WAlGe in P3₂12
functional: DFT (r2SCAN)
ρ × λ (worst axis): 23.9 ×10⁻¹⁶ Ω m²